Q: What does r2SCAN+SOC give for InGa2NSb2 in Cm?
A: The D(E) averaged from about 0.4 eV below to about 0.4 eV above EF is 0.067 states/eV per atom.

Task: estimate the r2SCAN+rVV10 result for 1L-SnSe on an Al(110) electrode (remark: the sheet didn't stay whole).
Answer: work of separation without relaxation 1.106 J/m^2, interlayer distance 2.473 Å, contact work function 4.079 eV and VL shift on addition of the two-dimensional layer -0.165 eV

Q: What does r²SCAN give for WIr2 in Cmcm?
A: The principal EFG component Vzz at the W site is -5.46 ×10²¹ V/m².

Q: What does r2SCAN+rVV10 give for Pm-3m CuAu3(110) on Pna21 CdP2(100)?
A: The minimum interfacial distance is 2.34 Å and the dipole-induced potential shift at the interface is 0.88 eV.

Q: What does r²SCAN give for Al5CuIrTi in P3m1?
A: The D(E) averaged from about 0.2 eV below to about 0.2 eV above EF is 0.343 states/eV per atom.

Task: estimate the HSE06 result for LiBiAs2O7 in C2.
Answer: calculated Eg^dir 4.54 eV, calculated energy gap including spin-orbit interaction 3.92 eV and calculated minimum vertical band gap in the presence of SOC 4.04 eV

Task: estimate the r2SCAN+rVV10 result for HgK2GeTe4 in I-42m.
Answer: convex hull distance ΔE_hull 0.0 meV/atom, cohesive energy Ec 2.72 eV per atom, density 5.47 g/cm3 and energy of formation including the spin-orbit interaction -0.635 eV per atom

Task: estimate the r2SCAN+rVV10 result for C5H9Cl5MoNO2 in P21.
Answer: separation of the two highest valence bands in the VBM spin channel 0.00 eV and depth of the opposite-spin valence-band top below the VBM 1.33 eV